Simulation summary

Crystal, Symmetry, Theory, Result
Al1 Mg1 N1 O1, "Pca2_1, orthorhombic", DFT-r2SCAN, 1D u_rms(Mg) at 0 K 0.049 Å; 1D u_rms(Al) at 0 K 0.042 Å; 1D u_rms(O) at 0 K 0.052 Å; 1D u_rms(N) at 0 K 0.049 Å
Ge1 O8 Y4, "Pnma, orthorhombic", DFT-r2SCAN, 1D u_rms(Y) at 0 K 0.035 Å; 1D u_rms(Ge) at 0 K 0.035 Å; 1D u_rms(O) at 0 K 0.056 Å
Cu1 Sn2 Sr1, "Cmcm, orthorhombic", DFT-r2SCAN, 1D u_rms(Sr) at 0 K 0.046 Å; 1D u_rms(Cu) at 0 K 0.050 Å; 1D u_rms(Sn) at 0 K 0.041 Å
Ca2Sn3O8, C2/m, DFT-r2SCAN, 1D u_rms(Ca) at 0 K 0.046 Å; 1D u_rms(Sn) at 0 K 0.031 Å; 1D u_rms(O) at 0 K 0.054 Å
Bi1 Gd1 Ni1, "F-43m, cubic", DFT-r2SCAN, 1D u_rms(Gd) at 0 K 0.033 Å; 1D u_rms(Ni) at 0 K 0.046 Å; 1D u_rms(Bi) at 0 K 0.031 Å
CaAl2Te4, P4/nbm, r2SCAN+rVV10, 1D u_rms(Ca) at 0 K 0.065 Å; 1D u_rms(Al) at 0 K 0.054 Å; 1D u_rms(Te) at 0 K 0.042 Å
AgMg2AlS4, I-42m, DFT-r2SCAN, 1D u_rms(Ag) at 0 K 0.054 Å; 1D u_rms(Mg) at 0 K 0.060 Å; 1D u_rms(Al) at 0 K 0.052 Å; 1D u_rms(S) at 0 K 0.054 Å
Ca1 O6 Sn2 Sr1, "Pmc2_1, orthorhombic", DFT-r2SCAN, 1D u_rms(Sr) at 0 K 0.039 Å; 1D u_rms(Ca) at 0 K 0.050 Å; 1D u_rms(Sn) at 0 K 0.029 Å; 1D u_rms(O) at 0 K 0.057 Å
B1 Rh6 Ti2, "Fm-3m, cubic", DFT-r2SCAN, 1D u_rms(Ti) at 0 K 0.044 Å; 1D u_rms(Rh) at 0 K 0.033 Å; 1D u_rms(B) at 0 K 0.053 Å
Ag2 Mn1 Se4 Sn1, "Pmn2_1, orthorhombic", r2SCAN+rVV10, 1D u_rms(Ag) at 0 K 0.058 Å; 1D u_rms(Mn) at 0 K 0.055 Å; 1D u_rms(Sn) at 0 K 0.042 Å; 1D u_rms(Se) at 0 K 0.049 Å
LaSiBO5, P31, DFT-r2SCAN, 1D u_rms(La) at 0 K 0.033 Å; 1D u_rms(Si) at 0 K 0.040 Å; 1D u_rms(B) at 0 K 0.050 Å; 1D u_rms(O) at 0 K 0.056 Å
Mo1 O2 V1, "Pc, monoclinic", r2SCAN+U, 1D u_rms(V) at 0 K 0.039 Å; 1D u_rms(Mo) at 0 K 0.037 Å; 1D u_rms(O) at 0 K 0.052 Å
Ba1 Sn2 Te3, "P-3m1, trigonal", r2SCAN+rVV10, 1D u_rms(Ba) at 0 K 0.041 Å; 1D u_rms(Sn) at 0 K 0.050 Å; 1D u_rms(Te) at 0 K 0.042 Å
Li2NiO2, Immm, r2SCAN+U, 1D u_rms(Li) at 0 K 0.078 Å; 1D u_rms(Ni) at 0 K 0.038 Å; 1D u_rms(O) at 0 K 0.053 Å
Ba2 P3 Zn2, "C2/m, monoclinic", r2SCAN+rVV10, 1D u_rms(Ba) at 0 K 0.039 Å; 1D u_rms(Zn) at 0 K 0.049 Å; 1D u_rms(P) at 0 K 0.052 Å
BiSbS3, Pnma, r2SCAN+rVV10, 1D u_rms(Bi) at 0 K 0.038 Å; 1D u_rms(Sb) at 0 K 0.044 Å; 1D u_rms(S) at 0 K 0.055 Å